DFT results

We ran r2SCAN meta-GGA on La2O5S2Zr2 in I4/mmm and found that its net moment is 0.00 μB/formula unit.
When CuS3Se in P-1 is calculated with r²SCAN+rVV10, the net moment is 0.00 μB/formula unit.
When Mn4Ni3Pt in I4/mmm is calculated with r2SCAN meta-GGA, the net moment is 0.00 μB/formula unit.
When F6HgNaNi in P-31c is calculated with r2SCAN meta-GGA, the net moment is 0.00 μB/formula unit.
When CrMn3Ta2 in R-3m is calculated with r2SCAN meta-GGA (remark: doubtful), the net moment is 4.52 μB/formula unit.
We ran r²SCAN+rVV10 on AgF5Sn2 in I4/mmm and found that its net moment is 0.00 μB/formula unit.
We ran r2SCAN meta-GGA on La3NiBi in Pnma and found that its net moment is 0.00 μB/formula unit.
We ran r2SCAN meta-GGA on MgV2O6 in P-1 and found that its net moment is 0.00 μB/formula unit.